Task: estimate the r²SCAN result for Ir$_3$Os$_3$Cr$_2$ [Pm].
Answer: density of states at the Fermi level with spin-orbit coupling 0.59 per eV per atom and cohesive energy including spin-orbit coupling 6.30 eV/atom